Calculated properties

PBEsol run on Ni4Co4Ti3Sc [Cm] (remark: another spin order may be lower) finished: magnetic moment = 1.0 μB per formula unit
r2SCAN run on CaHf(BO3)2 [R-3] finished: magnetic moment = 0.00 μB/formula unit
OFR2 run on tetrahedrite Cu12Sb4S13 finished: magnetic moment = 0.00 μB/formula unit
r2SCAN run on Ba2Ca2Fe4O9 [P4/mmm] finished: total spin moment = 0.00 μB/formula unit
r²SCAN+U run on Mn2Sb2O5 [C2] finished: net magnetic moment = 0.00 μB per formula unit
GAM run on GaMnGe [P4/nmm] (remark: other calculations of this phase find no net moment) finished: magnetic moment = 3.14 μB per formula unit
r²SCAN+U run on Co3Li2O6 [Cc] finished: magnetic moment = 0.00 μB/formula unit
r²SCAN+rVV10 run on C8H8Ag2CoN6O11 [P-1] finished: total magnetic moment per formula unit = 0.00 μB